First-principles data

Calculations on rhombohedral Au$_3$Mo in R$\bar{3}$m, #166 with MACE-MPA-0 (machine-learned potential) yield a unit-cell volume (hexagonal axes, Z = 3) of 207.2 Å³.

Calculations on BaAuSn in P-6m2 with LDA yield a unit-cell volume (Z = 1) of 85.04 Å³ and a volume per atom of 28.35 Å³.

Calculations on LaAgO2 in R-3m with r²SCAN yield a unit-cell volume (hexagonal axes, 12 atoms) of 232.5 Å³.

Calculations on tetragonal HgZnTe$_2$ in P$\bar{4}$m2, #115 with PET-MAD-S 1.6 (machine-learned potential) yield a unit-cell volume of 127.2 Å³, a number of formula units Z of 1 and a volume per atom of 31.80 Å³.